Computed values

| formula | space group | system | method | remark | result | measured |
|---|---|---|---|---|---|---|
| triclinic Li2W2O7 | P-1 | V_{Li}, Wyckoff site 2i, x = 0.31, y = 0.24, z = 0.4 | r2SCAN with HSE06 band edges | - | ZPL energy for electron capture by the 0 charge state 3.73 eV; Franck–Condon relaxation energy on electron trapping by the 0 charge state 1.25 eV; average phonon energy ⟨ħω⟩ for electron trapping at a defect of charge 0 60 meV; lower bound to the Huang-Rhys S factor for electron capture at a centre in charge state 0 20.7; classical barrier height E_b for radiationless electron capture at defect charge 0 1.23 eV; peak emission energy E_em for electron capture at charge 0 (if radiative) 2.48 eV | - |
| trigonal AgMgGaF6 | P-31c | n-type conduction | HSE06 + SOC | - | (PF/τ)_max (300 K) 3.0 ×10¹⁰ W/(m K² s); (PF/τ)_max (900 K) 17 ×10¹⁰ W/(m K² s) | - |
| tetragonal Na6BaHg2 | P4/mmm | - | r²SCAN | - | spectral width of the indefinite-permittivity range 0.00 eV; mean imaginary part of the interband dielectric function from 800 to 2500 nm 33 | - |
| monoclinic BaSrBi2O6 | Cm | - | r²SCAN | - | atomic volume 16.2 Å³ per atom | - |
| tetragonal Ca4ZnO5 | I4 | - | HSE | - | computed E_g (direct) 4.92 eV; computed band gap in the presence of spin-orbit coupling 4.88 eV | - |
| tetragonal VRh6Zn | P4/mmm | - | r²SCAN | - | mean Bader basin volume V_Bader of V 8.9 Å^3; mean Bader basin volume V_Bader of Rh 14.8 Å^3; mean Bader basin volume V_Bader of Zn 10.6 Å^3 | - |
| monoclinic Ni4Au2Sn7 | C2/m | - | r²SCAN | - | DOS(E_F) 0.34 per eV per atom | - |
| trigonal Co3WN5 | P3m1 | - | r²SCAN | - | maximum local magnetic moment 2.23 μ_B; magnetic polarization J 0.00 T; absolute DOS spin polarization at E_F 0.00 %; energetic preference for ferromagnetism over the lowest-lying alternative ordering -26 meV per magnetic atom | - |
| orthorhombic Mg8RuSn2 | Immm | - | r²SCAN | - | L* 83; a* coordinate in CIELAB color space -3; CIELAB yellow-blue coordinate b* -2; C*_ab 3 | - |
| tetragonal AgZn2GaSe4 | I-42m | V_{Ag}, at the chemical potential limit most favorable to the defect | r2SCAN with HSE06 band edges | - | defect formation energy with E_F halfway between the VBM and CBM 0.18 eV | - |
| tetragonal SrAcMo2O8 | I-4m2 | - | r2SCAN+U shifted to the HSE06 gap | - | computed E_onset − E_g 0.15 eV; photon energy at which the direct absorption coefficient reaches 10 μm⁻¹ 1.40 eV; direct contribution to the absorption coefficient at 589 nm 0.00 per μm; maximum theoretical PV efficiency for a 0.5-micrometer-thick absorber (direct absorption only) 10.2 % | - |
| trigonal TlGaSTe | P3m1 | (0001)-plane biaxial strain: +3% | r2SCAN+D3(BJ) | - | ε_⊥ (normal to the (0001) plane) -2.404 % | - |
| Sn6SiO8 | P63mc | - | r²SCAN | - | maximum electronic contribution to the Pockels coefficient 1.20 pm/V | - |
| orthorhombic ScInGe | Cmcm | - | SOGGA | - | formation energy -0.49 eV per atom | - |
| chalcopyrite MgGeAs2 (110)/chalcopyrite MgGeP2 (110) | - | - | r2SCAN+rVV10 with dielectric-dependent hybrid r2SCAN band edges | not checked against measurements | valence-band offset (MgGeAs2 minus MgGeP2) 0.49 eV; conduction-band offset (MgGeAs2 minus MgGeP2) -0.09 eV | - |
| amorphous Lu2O3 on GaAs | - | - | r2SCAN with hybrid band edges | a learned potential made the glass; this method failed its lab check | CBO (Lu2O3 relative to GaAs) 1.903 eV; VBO (hole barrier) 2.36 eV | the interface of GaAs with Lu2O3: conduction band offset 2.1 eV (Lu2O3's edge is the higher, film, ALD oxide, internal photoemission) |
| X2-Sc2SiO5 | C2/c | - | r²SCAN | - | atomic volume 11.7 Å³ per atom | - |
| orthorhombic La2AgAu | Pmc21 | - | r²SCAN | - | La 5d electron count per atom (filled states) 2.2; barycentre of the filled part of the La 5d band referenced to the Fermi energy -1.87 eV; La 4f electron count per atom (filled states) 0.1; barycentre of the filled part of the La 4f band referenced to the Fermi energy -2.00 eV; Ag 4d electron count per atom (filled states) 9.7; barycentre of the filled part of the Ag 4d band referenced to the Fermi energy -5.33 eV | - |
| Rb2CrCl4 | I4/mmm | - | r2SCAN+U+rVV10 | - | Rb-site V_zz -0.88 ×10²¹ V/m²; EFG asymmetry parameter η at the Rb site 0.00; magnitude of e²qQ/h at the Rb site 2.83 MHz; frequency of the uppermost Rb NQR line 1.41 MHz; Cr-site V_zz 4.17 ×10²¹ V/m²; EFG asymmetry parameter η at the Cr site 0.00 | - |
| rhombohedral ordered Ba0.5Sr0.5O | R-3m | Cl_{O}, at the chemical potential limit most favorable to the defect | r2SCAN with HSE06 band edges | further charges may be stable | formation energy E_f of the defect with charge +1 for a Fermi level at the top of the valence band -2.21 eV | - |
| monoclinic C4H12N14O2 | P21/c | - | r2SCAN+rVV10 | - | C 2p electron count per atom (filled states) 1.9; centroid of the occupied C 2p PDOS (E_VBM = 0) -6.34 eV; H 1s electron count per atom (filled states) 0.5; centroid of the occupied H 1s PDOS (E_VBM = 0) -8.11 eV; O 2p electron count per atom (filled states) 4.6; centroid of the occupied O 2p PDOS (E_VBM = 0) -3.01 eV | - |
| orthorhombic MgScCrS4 | Imma | - | r²SCAN | - | atomic volume 20.2 Å³ per atom | - |
| monoclinic La2Ni2O5 | C2/c | - | r2SCAN+U | - | ΔE_hull 92 meV/atom; ρ_calc 6.89 g/cm3 | - |
| inverse weberite MnGaF5·2H2O | - | - | HSE | - | computed E_g (direct) 5.02 eV | - |